Simulation summary

Task: estimate the r2SCAN result for Al2CrS4 (Imma).
Answer: density of states at the Fermi level 0.069 per eV per atom

Q: What does r2SCAN+rVV10 give for BaYPdSe3 (P21/m)?
A: The density of states at the Fermi level is 0.23 per eV per atom.

Task: estimate the r2SCAN result for Fe2Ni (Pnma).
Answer: density of states at the Fermi level 0.62 per eV per atom

Task: estimate the r2SCAN result for Au4InGaSn2 (Imma).
Answer: density of states at the Fermi level 0.43 per eV per atom

Q: What does r2SCAN give for Y4Sn2Sb (I-42d)?
A: The density of states at the Fermi level is 0.60 per eV per atom.

Task: estimate the r2SCAN result for BaRhAl11 (C2/m).
Answer: density of states at the Fermi level 0.35 per eV per atom

Task: estimate the r2SCAN result for Rh5In3 (Cmmm).
Answer: density of states at the Fermi level 0.66 per eV per atom

Q: What does r2SCAN give for La3Ni3Si (C2/m)?
A: The density of states at the Fermi level is 0.79 per eV per atom.

Task: estimate the r2SCAN+rVV10 result for Tl4Sn5Sb8Se24 (C2/m).
Answer: density of states at the Fermi level 0.087 per eV per atom

Task: estimate the r2SCAN+rVV10 result for Ba7SrAu3 (Cm).
Answer: density of states at the Fermi level 0.72 per eV per atom

Q: What does r2SCAN give for YHgTl (P-3m1)?
A: The density of states at the Fermi level is 0.17 per eV per atom.

Task: estimate the r2SCAN result for RaNb2F11 (Ibam).
Answer: density of states at the Fermi level 0.092 per eV per atom

Q: What does r2SCAN give for BaPd5As3 (Cmcm)?
A: The density of states at the Fermi level is 0.39 per eV per atom.

Task: estimate the r2SCAN+rVV10 result for Ba3La3ScTe8 (R-3m).
Answer: density of states at the Fermi level 0.39 per eV per atom

Q: What does r2SCAN give for NiRuAl2 (P4/mmm)?
A: The density of states at the Fermi level is 0.19 per eV per atom.

Task: estimate the r2SCAN result for MnNi2Rh (I-4m2).
Answer: density of states at the Fermi level 1.01 per eV per atom

Q: What does r2SCAN give for Ta4NbW3 (Pmmm)?
A: The density of states at the Fermi level is 0.89 per eV per atom.

Q: What does r2SCAN give for ScMn3C2 (Amm2)?
A: The density of states at the Fermi level is 0.53 per eV per atom.

Task: estimate the r2SCAN result for MgCuAu4Al2 (R-3m).
Answer: density of states at the Fermi level 0.24 per eV per atom

Q: What does r2SCAN give for HfTi12Sn3 (Pmmm)?
A: The density of states at the Fermi level is 0.74 per eV per atom.

Task: estimate the r2SCAN result for Ti2NiGa3 (Pmm2).
Answer: density of states at the Fermi level 0.42 per eV per atom

Q: What does r2SCAN give for Ca2MgNi4Ge3 (P-4m2)?
A: The density of states at the Fermi level is 0.61 per eV per atom.

Task: estimate the r2SCAN result for Cu3InCr8S16 (R3m).
Answer: density of states at the Fermi level 0.29 per eV per atom

Task: estimate the r2SCAN result for Zr6VIr5 (Cmmm).
Answer: density of states at the Fermi level 0.60 per eV per atom

Q: What does r2SCAN give for BaPdIn2Sn (I4mm)?
A: The density of states at the Fermi level is 0.41 per eV per atom.

Q: What does r2SCAN give for La8Zn2Ga (C2/m)?
A: The density of states at the Fermi level is 0.96 per eV per atom.

Task: estimate the r2SCAN result for La3CoSi3 (C2/m).
Answer: density of states at the Fermi level 0.53 per eV per atom

Task: estimate the r2SCAN result for Heusler TiMnCo2 (Fm-3m).
Answer: density of states at the Fermi level 0.36 per eV per atom

Task: estimate the r2SCAN result for Ag13Sb2 (P-1).
Answer: density of states at the Fermi level 0.27 per eV per atom

Q: What does r2SCAN give for Sc2MgPd (P4/mmm)?
A: The density of states at the Fermi level is 0.59 per eV per atom.

Task: estimate the r2SCAN+rVV10 result for YZrSb (I4/mmm).
Answer: density of states at the Fermi level 0.93 per eV per atom

Task: estimate the r2SCAN result for Zr7S12 (P-1).
Answer: density of states at the Fermi level 0.34 per eV per atom